Simulation summary

Co3Fe9O16 in No. 10 was studied in r2SCAN+U, where its unit cell volume equals 296.5 Å³, its number of atoms in the cell equals 28 and its volume per atom equals 10.59 Å³.
GaAl4As5 in Cm was studied in HISS, where its unit-cell volume equals 452.3 Å³ and its number of formula units Z equals 2.
InSb3SSe5 in No. 8 was studied in r2SCAN+D3(BJ), where its unit cell volume equals 528.6 Å³, its number of atoms in the cell equals 20 and its volume per atom equals 26.43 Å³.
Within GAM, Sc3IrRhPb in I4/mmm is found to have a cell volume of 480.4 Å³ and a number of formula units Z of 4.
Within MACE-MPA-0 (machine-learned potential), In4BP5 in No. 119 is found to have a unit cell volume (Z = 2) of 466.4 Å³.
Within r²SCAN, Y2Ti2O7 in No. 4 is found to have a unit cell volume (44 atoms) of 514.4 Å³.
TaAu4 in No. 139 was studied in r²SCAN, where its volume of the unit cell (10 atoms) equals 174.7 Å³.
Within r²SCAN, Mg2CoH7 in Fm-3m is found to have a volume of the conventional unit cell (40 atoms) of 262.0 Å³.
Within r²SCAN, KSCN in Pbcm is found to have a cell volume V of 335.4 Å³ and a number of atoms in the cell of 16.
Within PET-OMAD-S (machine-learned potential), Na2CdBr3Cl in Amm2 is found to have a cell volume of 396.0 Å³ and a number of formula units Z of 2.
Ca4N2HBr in No. 166 was studied in PET-OMat-S+D3(BJ) (machine-learned potential), where its unit cell volume (hexagonal axes) equals 423.9 Å³ and its number of formula units Z equals 3.
In2CoNiBi2 in R3m was studied in PBE, where its volume of the conventional unit cell (hexagonal axes) equals 402.7 Å³ and its number of atoms in the cell equals 18.